At the r2SCAN+U level, SrCaCuO3 (Imm2) shows a magnitude of the Ca quadrupole coupling constant of 1.11 MHz, a highest zero-field quadrupole resonance frequency of the Ca nuclei of 0.235 MHz, a zz component of the Cu electric-field-gradient tensor in its principal axis system of 0.71 ×10²¹ V/m², a Cu-site field-gradient asymmetry parameter of 0.51, a magnitude of the Cu quadrupole coupling constant of 3.80 MHz and a highest zero-field quadrupole resonance frequency of the Cu nuclei of 1.98 MHz.
At the r²SCAN level, Ba6 Fe25 S27 (P-4m2, no. 115) shows a hull distance of 34 meV per atom, a cohesive energy (E_coh) of 4.50 eV per atom and a density of 4.58 g/cm³.